First-principles data

crystal & symmetry & theory & result \\
\hline
HfTe2 & P6_3mc & r2SCAN+rVV10 & DOS at the Fermi level (SOC included) 0.22 per eV per atom \\
Ir4MgSr2Ge3 & P-4m2 & r2SCAN meta-GGA & DOS at the Fermi level (SOC included) 0.36 per eV per atom \\
Mg5Pd2Sn2 & Cmce & r2SCAN meta-GGA & DOS at the Fermi level (SOC included) 0.41 per eV per atom \\
ZnSr2SbO6 & R-3 & r2SCAN meta-GGA & DOS at the Fermi level (SOC included) 0.51 per eV per atom \\
Ir2NiMg & C2/m & r2SCAN meta-GGA & DOS at the Fermi level (SOC included) 0.75 per eV per atom; E_coh with spin-orbit coupling 4.92 eV/atom \\
SnHf3 & Pm-3m & r2SCAN meta-GGA & DOS at the Fermi level (SOC included) 0.63 per eV per atom \\
Sn3ZnSb4 & R3m & r2SCAN+rVV10 & DOS at the Fermi level (SOC included) 0.17 per eV per atom \\
In2Mg4Ac & R-3m & r2SCAN meta-GGA & DOS at the Fermi level (SOC included) 0.34 per eV per atom \\
B2 AuGd & - & r2SCAN meta-GGA & DOS at the Fermi level (SOC included) 0.51 per eV per atom \\
InAuBaGe2 & I4mm & r2SCAN meta-GGA & DOS at the Fermi level (SOC included) 0.32 per eV per atom \\
CdTl3Br6 & P2_1/c & r2SCAN+rVV10 & DOS at the Fermi level (SOC included) 0.36 per eV per atom \\
Sn3AuSr2 & Fmmm & r2SCAN meta-GGA & DOS at the Fermi level (SOC included) 0.22 per eV per atom \\
AuPtMg2Sr & I4mm & r2SCAN meta-GGA & DOS at the Fermi level (SOC included) 0.38 per eV per atom \\
Sn2Pr & Cmmm & r2SCAN meta-GGA & DOS at the Fermi level (SOC included) 0.41 per eV per atom \\
Sn2In3Ni5 & Cmcm & r2SCAN meta-GGA & DOS at the Fermi level (SOC included) 0.40 per eV per atom \\
ZnCu2GeTe3S & Cm & r2SCAN+rVV10 & DOS at the Fermi level (SOC included) 0.014 per eV per atom \\